Calculated properties

crystal; symmetry; method; remark; heat of formation [eV atom⁻¹]; measured
orthorhombic As2SO6; P21212; r2SCAN+rVV10; -; -1.3; As2SO6 (phase not stated): formation enthalpy -1194.3 kJ/mol, or -1.3754 eV/atom (298.15 K)
CaPbSeS; P4mm; optB88-vdW; -; -1.5; -
orthorhombic Rb7Au5H2; Immm; r2SCAN; -; -0.3; -
tetragonal LaRh2AsP; P4/nmm; r2SCAN; -; -1.2; -
orthorhombic BaCO3; Imm2; rSCAN; doubtful: it includes the strain energy of another functional's geometry; -2.4; BaCO3 (witherite, Pnma): formation enthalpy -1210.9 kJ/mol (298 K)
rhombohedral Cu3VS3Se; R3m; r2SCAN+rVV10; doubtful: it includes the strain energy of another functional's geometry; -0.7; -
chalcopyrite MnGeAs2; -; B3LYP; -; -0.3; -
orthorhombic Ba2InO; Cmcm; r2SCAN+rVV10; -; -1.6; -
hexagonal BaLiSi; P63/mmc; PBEsol; -; -0.2; -
RuPdAs6; C2/m; r2SCAN; -; -0.3; -
orthorhombic Nb5GaC2; Immm; r2SCAN; -; -0.4; -
monoclinic ZnGa5ZrN7; P21; r2SCAN; -; -0.7; -
tetragonal La3RuZn2; P4/mmm; r2SCAN; -; -0.3; -
cubic Li3UN3; Pm-3m; r2SCAN; -; -1.2; -
monoclinic Co5Pt; C2/m; r2SCAN; -; 0.0; -
CdSiP2 chalcopyrite; -; vdW-DF2; -; -0.2; formation enthalpy -108.8 kJ/mol